Computed values

* La4Al2O9 (P21/c): r2SCAN+rVV10 unit cell volume (60 atoms) 939.6 Å³
* Mg2HfTiO6 (P4/mmm): MACE-MPA-0 (machine-learned potential) unit cell volume 125.8 Å³, number of formula units Z 1
* La3CoAl3Sn2 (P-62m): MACE-MPA-0 (machine-learned potential) unit cell volume (Z = 1) 218.3 Å³, volume per atom 24.25 Å³
* TbB2 (P6/mmm): GGA-PBEsol unit cell volume (3 atoms) 35.91 Å³
* TiTaCo4Ni2 (Pmm2): r²SCAN (remark: doubtful) unit cell volume 93.44 Å³, number of atoms in the cell 8
* SrO2 (I4/mmm): PBE0 unit cell volume 83.70 Å³, number of formula units Z 2, volume per atom 13.95 Å³
* Zr2NbN (P63/mmc): GGA-PBEsol unit cell volume (8 atoms) 131.1 Å³
* Au2SbSe (Cm): r²SCAN unit cell volume 175.7 Å³, number of formula units Z 2, volume per atom 21.97 Å³
* Ti2CN (P4/mmm): SevenNet-l3i5 (machine-learned potential) unit cell volume (4 atoms) 39.84 Å³, volume per atom 9.961 Å³
* PtPdSi2 (P21/m): MACE-MPA-0 (machine-learned potential) unit cell volume (Z = 2) 119.8 Å³
* KLiTaNbO6 (R3): SevenNet-l3i5+D3(BJ) (machine-learned potential) unit cell volume (hexagonal axes) 391.1 Å³, number of formula units Z 3, volume per atom 13.04 Å³
* WOs3B6 (P-6m2): r²SCAN unit cell volume (10 atoms) 96.70 Å³
* olivine Mn2GeS4: r²SCAN unit cell volume 566.7 Å³, number of formula units Z 4
* Dy2CoIrO6 (P21/c): r²SCAN unit cell volume 217.2 Å³, number of formula units Z 2, volume per atom 10.86 Å³
* Hf3Pd (P4/mmm): PET-OMat-S (machine-learned potential) unit cell volume (4 atoms) 80.51 Å³
* Sr2MgSb2 (Cmc21): GGA-PBEsol unit cell volume (20 atoms) 660.4 Å³, volume per atom 33.02 Å³
* ZnGa2SnN4 (I-4): r²SCAN unit cell volume (16 atoms) 197.8 Å³
* Ta4Ti3W (P4/mmm): r²SCAN unit cell volume 139.0 Å³, number of formula units Z 1
* CsCa(N3)3·H2O (P-1): r²SCAN unit cell volume (Z = 2) 423.4 Å³, volume per atom 15.12 Å³
* SiGe2N4 (Fd-3m): GGA-PBE unit cell volume 539.1 Å³, number of formula units Z 8
* MnFePtCo (P4mm): PET-OMat-S (machine-learned potential) (remark: doubtful: it relaxed to a cell whose proportions differ from the given one's by over 8%) unit cell volume (Z = 1) 52.89 Å³, volume per atom 13.22 Å³
* ZB InP: GGA-PBEsol unit cell volume (8 atoms) 203.1 Å³
* BaZnSbTe4 (Pnnm): r²SCAN unit cell volume (Z = 4) 1083 Å³, volume per atom 38.67 Å³
* BeZnS2 (Pmn21): PET-MAD-S 1.6 (machine-learned potential) unit cell volume (Z = 2) 134.9 Å³, volume per atom 16.86 Å³
* cubic InAs (F-43m): DFT-LDA unit cell volume (Z = 4) 222.8 Å³
* Cd2HgSTe2 (I-4m2): Stillinger-Weber (force field) unit cell volume 367.5 Å³, number of formula units Z 2, volume per atom 30.62 Å³
* NbMo5 (C2/m): GGA-PBEsol unit cell volume 187.8 Å³, number of atoms in the cell 12
* filled skutterudite NpFe4P12: r²SCAN unit cell volume 464.4 Å³, number of atoms in the cell 34
* CuPbSb (P213): MACE-MPA-0 (machine-learned potential) unit cell volume 295.9 Å³, number of formula units Z 4
* LuScCu2O2S2 (P4mm): r²SCAN unit cell volume (Z = 1) 113.1 Å³, volume per atom 14.14 Å³
* ReCoSi2 (P21): GGA-PBEsol unit cell volume 98.43 Å³, number of formula units Z 2
* Sn3TaSe6Te2 (P2/m): rVV10 unit cell volume 336.7 Å³, number of atoms in the cell 12